First-principles data

When orthorhombic PbPtSe (space group Pca21, no. 29) (lattice fixed to that of PtSnSe) is calculated with rev-vdW-DF2, the mean density of states in a window of roughly ±0.4 eV centred on EF is 0.186 states/eV per atom.

When monoclinic Rh2MnTe2Se2 (space group C2/m, no. 12) is calculated with DFT-r2SCAN, the occupation n_5p per Te atom is 4.1, the occupied Te 5p band center relative to the Fermi level is -3.87 eV, the occupation n_4p per Se atom is 4.6 and the occupied Se 4p band center relative to the Fermi level is -3.84 eV.

We ran DFT (LDA) on orthorhombic TaTi3C3 (space group Cmcm, no. 63) and found that its computed band gap is 0.0 eV.

We ran DFT-HSE06 on cubic CdSe (space group Fm-3m, no. 225) ((110) biaxial strain, ε = +1.2%) and found that its frequency of the lowest Γ-point optical mode (negative values denote imaginary frequencies) is 59.98 cm^-1.

When tetragonal Au6PdZn (space group I4/mmm, no. 139) (lattice fixed to that of CdPdAu6) is calculated with DFT-HSE06 (remark: without LO-TO splitting), the top zone-centre optical mode is 155 cm^-1.

We ran r²SCAN+U on rhombohedral Ni3ZnO4 (space group R3m, no. 160) and found that its volumetric mass density is 6.47 g cm⁻³ and its ΔE vs. competing phases is 85 meV/atom.

When Ag2ZnGa5 (space group C2/m) is calculated with DFT-r2SCAN, the distance between the nearest silver and gallium atoms is 2.72 Å, the Ga–Ga nearest-neighbor distance is 2.72 Å and the distance between the nearest zinc and gallium atoms is 2.72 Å.

We ran DFT-r2SCAN on Th3CmO8 (space group R-3m) and found that its mean atoms-in-molecules (AIM) charge on Th is 2.77 e, its average Bader charge of Cm is 2.34 e and its mean atoms-in-molecules (AIM) charge on O is -1.33 e.

When monoclinic Ti4Ca3SrO12(021) surface (space group Pm, no. 6) is calculated with DFT-r2SCAN, the surface energy is 1.2 J m⁻².

We ran r²SCAN+rVV10 on the ZnF2(110) (rutile type)–Sb(0001) interface and found that its metal–substrate distance is 2.26 Å.

When orthorhombic NaH2F3 (space group Pnma, no. 62) is calculated with DFT-r2SCAN, the mean atoms-in-molecules (AIM) charge on Na is 0.91 e, the mean atoms-in-molecules (AIM) charge on H is 0.75 e and the mean atoms-in-molecules (AIM) charge on F is -0.80 e.

When hexagonal Al3Y5 (space group P63/mcm, no. 193) is calculated with DFT-r2SCAN, the plasma frequency is 1.48 eV, the Fermi-surface rms average of vF is 1.34 ×10⁵ m/s, the resistivity–mean free path product (ρλ) is 34.1 ×10⁻¹⁶ Ω m², the lowest plasma frequency ωp is 1.36 eV, the ħω_p (max) is 1.68 eV and the ρ0λ along the best axis is 26.2 ×10⁻¹⁶ Ω m².